DFT results

* Ba<sub>3</sub>Ta<sub>2</sub>S<sub>7</sub> in Cmmm, #65: r2SCAN+rVV10 imaginary part of the interband dielectric function at 0.5 eV 1.9, imaginary part of the interband dielectric function at 0.75 eV 9.2, imaginary part of the interband dielectric function at 1 eV 8.8, imaginary part of the interband dielectric function at 1.25 eV 3.5, imaginary part of the interband dielectric function at 1.5 eV 1.1, imaginary part of the interband dielectric function at 2 eV 2.5